Simulation summary

Task: estimate the r2SCAN with independent particles and HSE06's gap result for α-gallium mononitride.
Answer: constringence 22.2, variation of the optical absorption onset with polarisation 0.02 eV, ion-clamped dielectric constant within the independent-particle approximation (IPA) 4.94, theoretical maximum solar cell efficiency for a film 500 nm thick 2.6 % and α(589 nm) 0.00 per μm
When it is measured, the electronic permittivity is 5.35 (wurtzite, high-frequency).

Q: What does r2SCAN+U give for Fe7Ti5O18 (space group P1)?
A: The single-crystal elastic constant C24 is -3.9 GPa, the single-crystal elastic constant C25 is -0.1 GPa, the single-crystal elastic constant C26 is 20.1 GPa, the single-crystal elastic constant C34 is 0.5 GPa, the single-crystal elastic constant C35 is -1.4 GPa and the single-crystal elastic constant C36 is 14.6 GPa.

Q: What does PBEsol give for vacancy-ordered double perovskite Rb2TeBr6 (space group Fm-3m)?
A: The ΔEf is -1.05 eV atom⁻¹.

Q: What does HISS give for FeNi4 (space group I4/m) (remark: doubtful: it relaxed to a cell whose proportions differ from the given one's by over 8%)?
A: The density of states within about 0.2 eV of the Fermi energy is 0.255 states/eV per atom, the spin polarization near EF is -18.39 % and the highest spin moment of any atom is 3.457 μ_B.

Task: estimate the r2SCAN+rVV10 result for SmCuPCl (space group R-3m) (remark: 4f levels left out).
Answer: E above hull 23 meV/atom and ρ_calc 5.49 g/cm³

Task: estimate the r2SCAN result for NiPd3Zn (space group C2/m).
Answer: net spin moment 0.24 μB per atom

Task: estimate the r2SCAN result for PbBiO(AsO4) (space group C2/m).
Answer: mh at 7° to [100] 1.3 m_0, effective hole mass parallel to b 4.0 m_0 and mh at 7° to the (001) plane normal 4.8 m_0

Q: What does r2SCAN+rVV10 give for C2H10N2S4W (space group P2_12_12_1)?
A: The avg. Bader charge (N) is -1.13 e, the avg. Bader charge (H) is 0.32 e, the avg. Bader charge (W) is 1.82 e, the avg. Bader charge (C) is 0.29 e and the avg. Bader charge (S) is -0.83 e.